DFT-r2SCAN gives ordered Ba0.2Ca0.8Pd [P4/mmm, No. 123] an electric field gradient Vzz at Ba of -11.2 ×10²¹ V/m², a Ba quadrupolar asymmetry parameter ηQ of 0.00, a magnitude of CQ(Ba) of 63.7 MHz and a highest zero-field quadrupole resonance frequency of the Ba nuclei of 31.9 MHz.
DFT-r2SCAN predicts that HoHP4O12 [P21/c] has a Bader volume averaged over Ho sites of 13.1 Å^3, a Bader volume averaged over H sites of 1.4 Å^3, a Bader volume averaged over P sites of 2.9 Å^3 and a Bader volume averaged over O sites of 16.7 Å^3.
DFT-PBEsol predicts that ordered CuSn0.5Si0.5As2 [I-42m, No. 121] has a volume of 21.7 A^3/atom.
DFT-r2SCAN gives LiPdIO6 [P-31c, No. 163] an electron effective mass m* of 4.00 m₀.
DFT-r2SCAN predicts that Hf4Ni15Sn [P4/mmm, No. 123] has a shear modulus of elasticity of 100 GPa and an E-modulus of 255 GPa.
r2SCAN+rVV10 predicts that gallium arsenide (111)B/tellurium dioxide (100) has a work of separation of 0.95 J/m^2, a minimum interfacial distance of 1.82 Å and an interface dipole barrier of 0.92 eV.
r2SCAN+rVV10 predicts that Np2SnCl8 [C2/m] has a neptunium 6d occupation number per atom of 1.6, a neptunium 5f occupation number per atom of 4.2, a normalized first moment of the occupied Np 5f projected density of states about the VBM of -0.30 eV, a tin 5s occupation number per atom of 2.0, a normalized first moment of the occupied Sn 5s projected density of states about the VBM of -5.58 eV and a tin 5p occupation number per atom of 1.3.
DFT-r2SCAN gives La2Co2SnC [Immm, No. 71] a formation energy from the elements of -0.37 eV atom⁻¹.
HSE06+SOC predicts that electrons as charge carriers in Y2Hf2O5Se2 [I4/mmm, No. 139] has a thermoelectric power at 600 K and a carrier density of 1e+18 cm⁻³ of -561 uV/K, a thermoelectric power at 600 K and a carrier density of 1e+19 cm⁻³ of -365 uV/K, a thermoelectric power at 600 K and a carrier density of 1e+20 cm⁻³ of -186 uV/K and a thermoelectric power at 600 K and a carrier density of 1e+21 cm⁻³ of -62 uV/K.
DFT-r2SCAN predicts that Li2Ba2CeO5 [C2/m, No. 12] has an energy spacing of the two uppermost valence bands of 0.08 eV.
SCAN predicts that VNbO4 [P21/m] (+2.25% shear strain between [001] and [100]) has a largest single-site spin moment (m_max) of 1.617 Bohr magnetons.
r2SCAN+SOC gives p-type transport in trisodium bismuthide (Na3Bi) [Fm-3m, No. 225] (remark: The undoped crystal's own electrons and holes change the coefficient by 10 μV/K or more up to 10¹⁹ per cm³ at 300 K, up to 10²⁰ at 600 K and up to 10²⁰ at 900 K, and the second set's often at heavier doping and lower temperature too. Those values, of which some even have their sign reversed, hang on the gap, and on giving electrons and holes the same relaxation time. r2SCAN can close a real gap. HSE06 gives these bands no gap) a max. power factor/τ (Seebeck magnitude ≥ 100 μV/K, T = 300 K) of 6.5 ×10¹⁰ W/(m K² s) and a max. power factor/τ (Seebeck magnitude ≥ 100 μV/K, T = 600 K) of 25 ×10¹⁰ W/(m K² s).